full-Heusler Co₂GaHf | DFT-r2SCAN | unit cell volume (Z = 4) 218.2 Å³
tetragonal BeMnO₄Si (I4̄) | DFT-PBE | cell volume V (14 atoms) 153.2 Å³
rhombohedral F₆GdSc (R3̄) | r²SCAN+rVV10 | unit-cell volume (hexagonal axes) 372.2 Å³ | number of atoms in the cell 24
rhombohedral Co₃Ga₄ (R3̄m) | PET-OMat-S (machine-learned potential) | unit cell volume (hexagonal axes, 21 atoms) 278.0 Å³ | volume per atom 13.24 Å³
cubic ordered AlSb₀.₂₅As₀.₇₅ (P4̄3m) | revTPSS | unit-cell volume 196.2 Å³ | number of atoms in the cell 8
hexagonal O₃SiZr₂ (P6̄m2) | DFT-PBEsol | cell volume V (6 atoms) 77.55 Å³
tetragonal BeHgS₂ (P4/mmm) | PET-MAD-S 1.6 (machine-learned potential) | unit cell volume 70.13 Å³ | number of atoms in the cell 4
tetragonal Al₂NiRh₂Ru₃ (P4/mmm) | DFT-PBEsol | conventional cell volume (Z = 1) 103.8 Å³
rhombohedral AlGa₅InSb₇ (R3m) | r²SCAN+SOC | conventional cell volume (hexagonal axes) 1253 Å³ | number of atoms in the cell 42
triclinic CrMn₂O₆ (P1) | r²SCAN+U | volume of the unit cell (18 atoms) 176.2 Å³
tetragonal BaSi₃Zn (I4mm) | MS-PBEl | cell volume 205.2 Å³ | number of formula units Z 2
tetragonal NV₂ (P4₂/mnm) | MACE-MPA-0 (machine-learned potential) | unit-cell volume (6 atoms) 64.84 Å³ | volume per atom 10.81 Å³
rutile O₂Sn | DFT-PBEsol | unit-cell volume 72.69 Å³ | number of atoms in the cell 6
ZnO (F-43m) | DFT-PBE | unit-cell volume 97.48 Å³ | number of formula units Z 4 | volume per atom 12.19 Å³
hexagonal AlC₂MoNb₂ (P6₃mc) | DFT (LDA) | cell volume (Z = 2) 151.9 Å³
bcc Rb | B3LYP | conventional cell volume 189.8 Å³ | number of atoms in the cell 2
monoclinic N₅Sc₄Y (C2/m) | MACE-MPA-0 (machine-learned potential) | cell volume V 244.6 Å³ | number of atoms in the cell 20
orthorhombic AsCa₂MgP (Cmc2₁) | DFT-r2SCAN | unit cell volume (Z = 4) 490.1 Å³ | volume per atom 24.50 Å³
orthorhombic AgCa₂Cu₃Ni₆ (Imm2) | DFT-PBEsol | cell volume (24 atoms) 338.5 Å³ | volume per atom 14.10 Å³
monoclinic Cu₃Ge₂LiO₆ (C2/m) | DFT-r2SCAN | unit-cell volume 248.9 Å³ | number of atoms in the cell 24
Pb2PaO4I (P4/mmm) | r²SCAN+rVV10 | cell volume V 149.3 Å³ | number of formula units Z 1 | volume per atom 18.66 Å³
tetragonal Ge₂Rh₂Sm (I4/mmm) | DFT-r2SCAN | volume of the unit cell 177.8 Å³ | number of atoms in the cell 10
trigonal Mg₃Sc (P3̄m1) | DFT-r2SCAN | cell volume V 187.0 Å³ | number of atoms in the cell 8
tetragonal ordered Cs₀.₅Rb₀.₅BrF (I4mm) | r²SCAN+D4 | unit cell volume 343.1 Å³ | number of atoms in the cell 12
tetragonal Mo₄Ti₃ (I4/mmm) | PET-OMat-S (machine-learned potential) | volume of the conventional unit cell (14 atoms) 225.3 Å³ | volume per atom 16.09 Å³
trigonal SSeSn (P3m1) | rev-vdW-DF2 | cell volume 369.5 Å³ | number of formula units Z 5
orthorhombic CN₃Nb₂V₂ (Imm2) | DFT-r2SCAN | conventional cell volume 158.2 Å³ | number of formula units Z 2 | volume per atom 9.890 Å³
Mg3Te2Se (Immm) | PET-OMat-S (machine-learned potential) | unit cell volume 296.9 Å³ | number of atoms in the cell 12
alpha-quartz GeO₂ | rigid-ion Morse (force field) | unit-cell volume 149.6 Å³ | number of atoms in the cell 9
Ge3Ga3Sb3Se2S (P31m) | r²SCAN+D3(BJ) | volume of the conventional unit cell 321.5 Å³ | number of atoms in the cell 12
BaBiO3 (R3) | r²SCAN+D4 | unit cell volume (hexagonal axes) 540.3 Å³ | number of formula units Z 6
BaSrPd2Ge6 (Amm2) | SevenNet-l3i5 (machine-learned potential) | volume of the conventional unit cell 438.3 Å³ | number of formula units Z 2